Calculated properties

Calculations on clausthalite (PbSe) (under +2.25% shear between [110] and [001]) with r²SCAN+rVV10 yield a lowest optical phonon at the zone centre (negative if imaginary) of 37.56 cm⁻¹.